First-principles data

Li₅PTe (P4/mmm, no. 123)
functional: DFT-r2SCAN
unit cell volume: 120.0 Å³
number of atoms in the cell: 7
volume per atom: 17.15 Å³